Mn$_{3}$Al$_{18}$C$_{11}$ (P2/c, no. 13) by r2SCAN (remark: the magnetic order is undecided) → magnetic moment per formula unit 8.90 μB
LiDyO$_{2}$ (Pnma, no. 62) by HSE06 (remark: 4f moments left out) → magnetic moment per formula unit 0.00 μB